Compound  Space group  Method  Shear modulus [GPa]  Young's modulus [GPa]
Ti3LiO6  C2/m  DFT-r2SCAN  83  213